First-principles data

Formula	Space group	Case	Method	Formation enthalpy [eV]
HfV8W3	P3m1	neutral Hf-on-V antisite (site 1 of 4), 36-atom cell, from the pure elements	r2SCAN+rVV10	1.40
YScO3	Ibca	neutral O vacancy, site 16f at 0.11 0.15 0.87, O-rich	r2SCAN	6.88